Q: What does spin-polarised G0W0@r²SCAN (with PBE+U's spin-orbit coupling added) give for tetragonal MnB2O4 [I-4] (start: r²SCAN)?
A: The Eg (r²SCAN+G₀W₀+SOC) is 6.84 eV, the conduction band edge spin splitting (r2SCAN+G0W0 with SOC) is 0.00 eV and the position of the lowest empty d state relative to the CBM from r²SCAN-based G₀W₀ with spin-orbit coupling is 0.00 eV.